Crystal & Symmetry & Theory & Optical absorption per unit volume of a small spherical particle in water between 400 and 700 nm [μm²/μm³] & Optical absorption per unit volume of a small spherical particle in water between 700 and 1350 nm [μm²/μm³] \\
\hline
tetragonal Hf₃NbRh₂ & P4/mmm, No. 123 & r²SCAN & 18 & 3.8 \\
orthorhombic LaNiRh & Imma, No. 74 & r²SCAN & 12 & 3.6 \\
tetragonal Ga₃IrNi₂ & P4/mmm, No. 123 & r²SCAN & 20 & 6.9 \\
tetragonal AuIn₈Sr₂ & P4/mmm, No. 123 & r²SCAN & 13 & 2.6 \\
CoNi3Cu & R3m & r²SCAN & 15 & 3.6 \\
rhombohedral Ni₈Y₃Zn & R3m, No. 160 & r²SCAN & 17 & 4.4 \\
Sr7Sn3O2 & Cmmm & r²SCAN & 17 & 6.9 \\
TiFe2Ni & P4/mmm & r²SCAN & 10 & 3.5 \\
tetragonal Fe₂PtV & P4/mmm, No. 123 & r²SCAN & 8.7 & 3.2 \\
tetragonal Al₅IrPa & P4/mmm, No. 123 & r²SCAN & 17 & 5.0 \\
orthorhombic Ge₃NiPr & Cmmm, No. 65 & r²SCAN & 14 & 4.5 \\
orthorhombic Mn₄Ta₃W & Pmmm, No. 47 & r²SCAN & 7.0 & 2.4 \\
Pd6Cu5Sn & Cmmm & r²SCAN & 21 & 4.6 \\
NbCo4Cu & F-43m & r²SCAN & 11 & 3.7 \\
tetragonal Hf₄Rh₅Zr & P4/mmm, No. 123 & r²SCAN & 20 & 6.5 \\
tetragonal CdCeSn₂ & P4/mmm, No. 123 & r²SCAN & 17 & 4.3 \\
Sr3Pd20Ge6 & Fm-3m & r²SCAN & 21 & 5.4 \\
Sc4IrPt3 & Pmmm & r²SCAN & 30 & 5.1 \\
orthorhombic Ba₃Cl₂Ge & Immm, No. 71 & r2SCAN+rVV10 & 18 & 7.3 \\
monoclinic Ca₂GeSi & P2₁/m, No. 11 & r²SCAN & 9.4 & 6.6 \\
monoclinic Cu₂Ga₃La₂ & C2/m, No. 12 & r²SCAN & 16 & 5.0 \\
rhombohedral Pd₃S₂ & R32, No. 155 & r²SCAN & 25 & 4.8 \\
monoclinic As₂P₃Sc₆Te & C2/m, No. 12 & r²SCAN & 12 & 4.6 \\
monoclinic Au₄CaCu & C2/m, No. 12 & r²SCAN & 24 & 4.6 \\